* NbZr2Se3Te2S (Cm): r2SCAN+D3(BJ) unit cell volume 467.5 Å³, number of formula units Z 2
* AgCl5Cs2Pd (P4/mmm, no. 123): r2SCAN meta-GGA unit cell volume 269.8 Å³, number of atoms in the cell 9
* CsNaCdSnS4 (I-4): HSE06 hybrid DFT unit cell volume 468.7 Å³, number of atoms in the cell 16, volume per atom 29.29 Å³
* indium monosulfide (InS) (R3m, no. 160): DFT-LDA unit cell volume (hexagonal axes) 295.7 Å³, number of formula units Z 6
* Br2Cl2CuGa (Cm, no. 8): PET-MAD-S 1.6+D3(BJ) (machine-learned potential) unit cell volume (12 atoms) 270.8 Å³
* BeSiP2 (I-42d): HSE06 hybrid DFT unit cell volume (Z = 4) 265.2 Å³
* Hf2PdZn (Fm-3m, no. 225): PET-MAD-S 1.6 (machine-learned potential) unit cell volume (Z = 4) 284.7 Å³, volume per atom 17.79 Å³
* F6NbZr (Fm-3m, no. 225): DFT (PBE) unit cell volume 584.1 Å³, number of formula units Z 4, volume per atom 18.25 Å³
* ErNi4Ag (F-43m): DFT (PBEsol) unit cell volume (24 atoms) 321.9 Å³
* InGa2Al3P6 (Cm): DFT (PBE) unit cell volume 520.8 Å³, number of atoms in the cell 24
* TaNiGe (P-6m2): DFT (PBEsol) unit cell volume (3 atoms) 41.80 Å³, volume per atom 13.93 Å³
* Ti4CoNi3Si4 (Pm): MACE-MPA-0 (machine-learned potential) unit cell volume 158.7 Å³, number of atoms in the cell 12
* CdI6Tl4 (P4/mnc, no. 128): vdW-DF-cx unit cell volume 784.3 Å³, number of formula units Z 2
* KPo3Pt2 (R-3m, no. 166): r2SCAN+rVV10 unit cell volume (hexagonal axes, Z = 6) 1116 Å³
* HfSnSe4 (P2/m): PBE+D3(BJ) unit cell volume (6 atoms) 151.0 Å³, volume per atom 25.16 Å³
* HfN2Ti (P4/mmm, no. 123): SevenNet-l3i5 (machine-learned potential) unit cell volume 43.08 Å³, number of formula units Z 1, volume per atom 10.77 Å³
* In2Ti (I41/amd, no. 141): r2SCAN meta-GGA unit cell volume 485.3 Å³, number of formula units Z 8
* TlSCl7 (P3): r2SCAN meta-GGA unit cell volume 318.8 Å³, number of atoms in the cell 9
* perovskite O3RuY: r2SCAN meta-GGA unit cell volume (Z = 4) 228.6 Å³
* V2O5 (P4122): HSE06 hybrid DFT unit cell volume (Z = 4) 492.2 Å³
* calcium zirconate (CaZrO3) (P4mm, no. 99): DFT (PBEsol) unit cell volume (Z = 1) 70.15 Å³
* AgBr3Li2 (C2/m, no. 12): SevenNet-0+D3(BJ) (machine-learned potential) unit cell volume (Z = 4) 508.4 Å³
* BaZn2Si (Pmmn): BEEF-vdW unit cell volume 186.0 Å³, number of atoms in the cell 8
* Al3Ru4Ti (P4/mmm, no. 123): r2SCAN meta-GGA unit cell volume 108.5 Å³, number of formula units Z 1